A15 IrV₃ | DFT-r2SCAN | unit cell volume (Z = 2) 107.6 Å³ | volume per atom 13.45 Å³
SnSiGe₂ (Amm2) | DFT-r2SCAN | volume of the unit cell 397.4 Å³ | number of formula units Z 4